| formula | space group | system | functional | remark | result |
|---|---|---|---|---|---|
| Ba2PdCu3 | Fmmm | - | DFT-r2SCAN | - | average imaginary part of the interband relative permittivity (800–2500 nm) 18 |
| ZrB3 | P-3m1 | - | DFT-r2SCAN | - | heat of formation -0.7 eV/atom |
| normal spinel Mg2SnO4 | Fd-3m | - | DFT-r2SCAN | - | constant-volume specific heat capacity at 298 K 0.558 J/g·K |
| Cs4U3Mo3O20 | P1 | - | DFT-r2SCAN | - | G 15.0 GPa; tensile modulus 38.5 GPa; Poisson's ratio 0.29; crystallographic density D_x 5.34 g/cm³; bulk modulus B 26.4 GPa; universal anisotropy index (5G_V/G_R + K_V/K_R − 6) 1.7 |
| Ca2Al2Sn2O9 | Pbcn | Sb substitutional on Sn, Δμ at the growth limit of lowest defect ΔH_f | r2SCAN with HSE06 band edges | - | charge-state +1 formation energy (E_F at the VB maximum) -3.14 eV; charge-state -1 formation energy (E_F at the VB maximum) 5.31 eV |
| LaCuBi2 (201) | P4/nmm | - | r2SCAN+rVV10 | - | work function 3.9 eV |
| Fe5SbAs3 | Imm2 | +6.75% shear strain between [001] and [100] | DFT-PBEsol | - | mean distance to the closest neighbouring atom 2.371 Å; minimum distance from Sb to its nearest neighbors 2.495 Å; d_max from Sb to its first coordination shell 2.620 Å |
| ScPd on GaAs(110) | - | - | DFT-r2SCAN | - | γ_int -0.01 J m⁻² |
| HfZr14Ta | Amm2 | - | DFT-r2SCAN | - | ρλ along the worst axis 27.5 ×10⁻¹⁶ Ω m² |
| PdAgAuIn | F-43m | - | DFT-r2SCAN | - | wavelength of the reflectance dip 430 nm; reflectance at the dip 28 % |
| ScCoNiGe2 (100) | I-4m2 | thickness t = 7.6 Å | DFT-PBEsol | - | surface formation energy 1.8 J m⁻² |
| orthorhombic Y2TiO5 | - | F substitutional on O, 4c site (0.49, 0.25, 0.11) | r2SCAN with HSE06 band edges | further charges may be stable | free-to-bound emission linewidth at 300 K (hole capture in charge state 0) 0.67 eV |
| Zn3GaRhO6 | R3m | electrons | r2SCAN + spin-orbit coupling | The undoped crystal's own electrons and holes change the coefficient by 10 μV/K or more up to 10¹⁸ per cm³ at 900 K, and the second set's often at heavier doping and lower temperature too. Those values hang on the gap, and on giving electrons and holes the same relaxation time. r2SCAN usually makes a gap too narrow. HSE06 gives these bands a gap of 2.30 eV | Seebeck coefficient S at T = 300 K and doping concentration 1e+18 cm⁻³ -355 μV/K; Seebeck coefficient S at T = 300 K and doping concentration 1e+19 cm⁻³ -170 μV/K; Seebeck coefficient S at T = 300 K and doping concentration 1e+20 cm⁻³ -49 μV/K |
| Ga2AlN2P | Imm2 | - | DFT-PBEsol | doubtful: the gap is so narrow that the bands may be crossed or inverted | calculated minimum vertical band gap 0.200 eV |
| Ti2NiCu3Al2 | Pn-3m | - | DFT-r2SCAN | - | crystallographic density D_x 6.32 g/cm³; energy relative to competing phases 3 meV per atom; cohesive energy 4.52 eV/atom; density of states at the Fermi level 0.45 per eV per atom |
| LaAuSe | P4/nmm | - | r2SCAN+rVV10 | - | Im ε_inter at ħω = 0.5 eV 22; Im ε_inter at ħω = 0.75 eV 19; Im ε_inter at ħω = 1 eV 28; Im ε_inter at ħω = 1.25 eV 16; Im ε_inter at ħω = 1.5 eV 8.7; Im ε_inter at ħω = 2 eV 4.2 |
| Rb2GaTiCl6 | C2/m | - | r2SCAN+U+rVV10 | - | CBM effective mass 14.00 m₀ |
| Cd4ZnTe5 | R3m | - | r2SCAN + spin-orbit coupling | The undoped crystal's own electrons and holes change the coefficient by 10 μV/K or more up to 10¹⁸ per cm³ at 900 K, and the second set's often at heavier doping and lower temperature too. Those values hang on the gap, and on giving electrons and holes the same relaxation time. r2SCAN usually makes a gap too narrow. HSE06 gives these bands a gap of 1.28 eV | undoped electrical conductivity over relaxation time at 600 K 0.00034 ×10¹⁸ per Ω m s; undoped electrical conductivity over relaxation time at 900 K 0.013 ×10¹⁸ per Ω m s |
| UB2O6 | C2/c | - | r2SCAN and r2SCAN+rVV10 | - | static dielectric constant 7 |
| BaZn2O3 | Cmc2_1 | - | DFT-r2SCAN | - | crystallographic density D_x 5.85 g/cm³; energy relative to competing phases 8 meV per atom; cohesive energy 4.27 eV/atom |
| RbZnPO4 | P21 | - | DFT-r2SCAN | - | 11 component of the elastic stiffness tensor in Voigt notation 69.9 GPa; 12 component of the elastic stiffness tensor in Voigt notation 30.6 GPa; 13 component of the elastic stiffness tensor in Voigt notation 28.5 GPa; 22 component of the elastic stiffness tensor in Voigt notation 93.3 GPa; 23 component of the elastic stiffness tensor in Voigt notation 33.1 GPa; 33 component of the elastic stiffness tensor in Voigt notation 46.3 GPa |
| La6MgGe2S14 | P3 | - | r2SCAN shifted to the HSE06 gap | - | n_∞ 2.50; electronic part of the relative permittivity (ε_el) 6.23; n at 589 nm 2.64; zero-frequency electronic birefringence Δn(0) 0.001; double refraction for 589 nm light 0.001; Abbe number 13 |
| monoclinic double perovskite Sr2InNbO6 | - | - | DFT-r2SCAN | - | vibrational frequency with the highest IR intensity 566 cm-1; integrated IR intensity (strongest peak) 1380 km/mol; total integrated IR intensity 11205 km/mol; wavenumber of the highest-lying longitudinal polar phonon 731 cm-1 |
| RuIn3 | P4_2/mnm | - | DFT-HSE06 | - | calculated E_gap 0.6 eV |
| GaS2 | P-1 | - | HSE06+D3 | - | calculated E_gap 2.1 eV |
| ScNb2Fe9 | R-3m | - | DFT-r2SCAN | - | 11 component of the elastic stiffness tensor in Voigt notation 293 GPa; 12 component of the elastic stiffness tensor in Voigt notation 96.9 GPa; 13 component of the elastic stiffness tensor in Voigt notation 89.7 GPa; 33 component of the elastic stiffness tensor in Voigt notation 291 GPa; 44 component of the elastic stiffness tensor in Voigt notation 80.0 GPa; 14 component of the elastic stiffness tensor in Voigt notation 11.2 GPa |
| Bi2Mo2O7(TeO3)2 | P-1 | - | DFT-r2SCAN | - | Bi 6s orbital occupancy per atom 1.8; centroid of the occupied Bi 6s PDOS (E_VBM = 0) -7.81 eV; Bi 6p orbital occupancy per atom 1.2; centroid of the occupied Bi 6p PDOS (E_VBM = 0) -3.85 eV; Mo 4d orbital occupancy per atom 3.4; centroid of the occupied Mo 4d PDOS (E_VBM = 0) -4.28 eV |
| Hf2CAs | P6_3/mmc | at the lattice parameters of Hf2CSb | TPSS | - | N(E) within ~0.2 eV of E_F 0.536 states/eV per atom |
| CdSiAsP | I2_12_12_1 | - | r2SCAN + spin-orbit coupling | - | undoped Seebeck coefficient at 900 K -283 μV/K |
| Co3MnSe4 | P-43m | - | DFT-r2SCAN | may be too low, without LO-TO splitting | frequency of the highest phonon mode 277 cm-1 |
| ScFe6Ge4 (10-11) | R-3m | top layer half a layer of Sc, then FeGe | DFT-r2SCAN | - | Sc surface-atom displacement along the outward normal, referenced to the slab center -0.26 Å |
| La2Pt4InSi3 | P-4m2 | - | DFT-r2SCAN | - | colour parameter L* 73; CIELAB a* 2; CIELAB b* 0.00; chroma in the CIE L*a*b* colour space 2 |